First-principles data

BC₂N (No. 59)
functional: r2SCANh
total magnetic moment: 0.00 μB per formula unit

ThMgFe₈B₂ (No. 191)
functional: r2SCAN meta-GGA
magnetic moment: 18.01 μB per formula unit

V₂Se₃Te (No. 160)
functional: PBEsol+SOC
remark: another spin order may be lower
magnetic moment per formula unit: 1.77 μB

YRu₂Hg₃ (No. 191)
functional: rev-vdW-DF2
remark: another spin order may be lower
net magnetic moment: 1.59 μB per formula unit

Zr₃SnO₈ (No. 35)
functional: r2SCAN meta-GGA
magnetic moment: 0.00 μB per formula unit

Mg₅NiO₆ (No. 12)
functional: r2SCAN+U
total magnetization per formula unit: 0.00 μB

GeS2 (P42/nmc)
functional: HSE06+D3
magnetic moment: 0.00 μB/formula unit

EuHfP2 (R-3m)
functional: r2SCAN meta-GGA
magnetic moment: 0.00 μB/formula unit